Computed values

Crystal & Space group & Case & Functional & Remark & Result \\
\hline
TaW7 & Im-3m & - & r2SCAN & - & Raman scattering efficiency of the most intense mode 0 ×10⁻⁹ per cm per sr; total Raman scattering efficiency 0 ×10⁻⁹ per cm per sr \\
HfZrCu4Al2 & P-6m2 & - & r2SCAN & metallic, and in good metals electrons carry most of the heat & Pugh ratio (K/G) 1.81; vl 5.58 km/s; transverse acoustic velocity 3.15 km/s; mean sound speed 3.51 km/s; Debye temp. 422 K; minimal lattice thermal conductivity (k_min) 1.1 W/(m K) \\
Ba2Zn2P2O & C2/m & holes & r²SCAN + spin-orbit coupling & The undoped crystal's own electrons and holes change the coefficient by 10 μV/K or more up to 10¹⁸ per cm³ at 900 K, and the second set's often at heavier doping and lower temperature too. Those values hang on the gap, and on giving electrons and holes the same relaxation time. r2SCAN usually makes a gap too narrow. HSE06 gives these bands a gap of 1.61 eV & (PF/τ)_max (300 K) 21 ×10¹⁰ W/(m K² s); (PF/τ)_max (600 K) 43 ×10¹⁰ W/(m K² s); (PF/τ)_max (900 K) 60 ×10¹⁰ W/(m K² s) \\
Ir2Si & P-62m & - & SevenNet-0 (machine-learned potential) & - & volume per atom 14.0 Å^3/atom \\
Ho2GeI2 & R-3m & - & r²SCAN+rVV10 & - & mh (∥ ab) 0.58 m_e; c-axis hole effective mass 8.4 m_e \\
Nb3Ru4Ge & R-3m & - & r2SCAN & - & partial DOS of Nb 4d states at EF per eV and Nb atom 0.88; partial DOS of Ru 4d states at EF per eV and Ru atom 0.67; partial DOS of Ge 4s states at EF per eV and Ge atom 0.046; partial DOS of Ge 4p states at EF per eV and Ge atom 0.12 \\
CaNi2Fe(PO4)3 & Imma & at 600 K & r²SCAN+U & - & lattice thermal conductivity 2.0 W/(m K); κL (isotopically pure) 2.0 W/(m K); polycrystalline lattice thermal conductivity (100 nm grain size) 1.7 W/(m K); thermal diffusivity of the lattice 0.63 mm²/s; isochoric heat capacity per unit volume 3.15 MJ/(m³ K); heat-capacity-weighted anharmonic linewidth-to-frequency ratio in percent 4.9 \\
Ag2BiCu4O8 & P2/m & - & r2SCAN & - & ΔEf -0.62 eV/atom \\